Computed values

diruthenium trisilicide in #60 was studied in r²SCAN+rVV10, where its unit cell volume equals 546.0 Å³ and its number of formula units Z equals 8.
Within r²SCAN+rVV10, Ho1 Pr1 Te2 in #160 is found to have a cell volume V (hexagonal axes) of 367.0 Å³ and a number of formula units Z of 3.
Within DFT (r2SCAN), Pd1 Sb1 Sr1 in #62 is found to have a volume of the conventional unit cell of 298.8 Å³, a number of atoms in the cell of 12 and a volume per atom of 24.90 Å³.
Within r²SCAN+rVV10, La5 Sn2 Tc1 in #72 is found to have a unit cell volume of 994.9 Å³ and a number of atoms in the cell of 32.
Within DFT (r2SCAN), C3 Cs1 N3 O1 in #14 is found to have a unit cell volume (32 atoms) of 571.2 Å³ and a volume per atom of 17.85 Å³.
ZrCoSi in P4/nmm was studied in DFT (r2SCAN), where its cell volume (6 atoms) equals 89.64 Å³.
Within DFT (r2SCAN), Al5 Cu1 Rh4 in #123 is found to have a conventional cell volume of 131.5 Å³, a number of atoms in the cell of 10 and a volume per atom of 13.15 Å³.
Mo3 Ni2 W3 in #99 was studied in hybrid DFT (HSE06), where its volume of the unit cell equals 114.2 Å³ and its number of atoms in the cell equals 8.
Within PET-OMAD-S+D3(BJ) (machine-learned potential), SnGe3O8 in C2/m is found to have a volume of the unit cell (24 atoms) of 238.5 Å³.
NiAs-type magnesium telluride in #194 was studied in DFT (r2SCAN), where its volume of the conventional unit cell (Z = 2) equals 105.0 Å³.
Within WC, Ag1 Cu1 in #123 is found to have a volume of the unit cell (Z = 1) of 28.31 Å³.
Within PET-OMat-S (machine-learned potential), PtCoCu2Al6 in P3m1 is found to have a cell volume of 149.8 Å³, a number of atoms in the cell of 10 and a volume per atom of 14.98 Å³.
Ag1 S2 Sc1 in #164 was studied in r²SCAN+rVV10, where its cell volume V equals 75.92 Å³ and its number of atoms in the cell equals 4.
Within DFT (PBEsol), Ba2 O9 Pb3 Sr1 in #6 is found to have a cell volume of 234.1 Å³, a number of atoms in the cell of 15 and a volume per atom of 15.61 Å³.
C3 Pb2 Si3 Sn2 in #160 was studied in rev-vdW-DF2, where its unit cell volume (hexagonal axes, Z = 3) equals 573.3 Å³ and its volume per atom equals 19.11 Å³.
Within HSEsol, Mg8Cd8Zn15SnTe32 in P-4 is found to have a unit cell volume of 1990 Å³, a number of formula units Z of 1 and a volume per atom of 31.10 Å³.
Within DFT (r2SCAN), β-brass (CuZn) is found to have a unit cell volume (2 atoms) of 25.00 Å³.
N1 Ni2 Y3 Zn1 in #227 was studied in DFT (r2SCAN), where its unit cell volume (Z = 16) equals 1915 Å³.
titanium nickelide in #129 was studied in DFT (LDA), where its unit-cell volume equals 50.72 Å³ and its number of atoms in the cell equals 4.
Within hybrid DFT (HSE06), In2Ga2S5Se in C2 is found to have a cell volume of 413.1 Å³, a number of atoms in the cell of 20 and a volume per atom of 20.65 Å³.
Within GFN1-xTB (tight binding), Ge6 Mo1 Si5 in #156 is found to have a unit cell volume of 279.4 Å³, a number of formula units Z of 1 and a volume per atom of 23.29 Å³.
Pb2Sn2HgSe5 in Cm was studied in rev-vdW-DF2, where its unit cell volume (Z = 2) equals 584.0 Å³.
C1 Hf5 P4 in #87 was studied in DFT (PBE), where its unit cell volume equals 339.3 Å³ and its number of atoms in the cell equals 20.
Within DFT (r2SCAN), Al1 Ir1 Ti2 in #216 is found to have a cell volume V (Z = 4) of 241.0 Å³.
Mn5Ni in P-62m was studied in MS-B86bl, where its conventional cell volume equals 61.82 Å³ and its number of formula units Z equals 1.
MgIrRuNiC in Pmmm was studied in hybrid DFT (HSE06), where its cell volume V equals 61.32 Å³ and its number of formula units Z equals 1.
Within hybrid DFT (HSE06), arsenic anhydride in #62 is found to have a unit cell volume of 322.3 Å³ and a number of formula units Z of 4.
Within r²SCAN+U+rVV10, H4 Ni3 O5 in #164 is found to have a volume of the unit cell of 94.56 Å³ and a number of atoms in the cell of 12.
Ca1 Mg3 in #225 was studied in vdW-DF, where its unit cell volume equals 422.9 Å³ and its number of atoms in the cell equals 16.
Within WC, Al1 Mo3 in #71 is found to have a cell volume V of 121.4 Å³, a number of formula units Z of 2 and a volume per atom of 15.17 Å³.
Within hybrid DFT (HSE06), Cu3Au-type ZnPt3 is found to have a unit-cell volume (4 atoms) of 58.88 Å³ and a volume per atom of 14.72 Å³.
Within DFT (r2SCAN), Nb1 Ti3 in #139 is found to have a volume of the conventional unit cell (8 atoms) of 140.1 Å³ and a volume per atom of 17.52 Å³.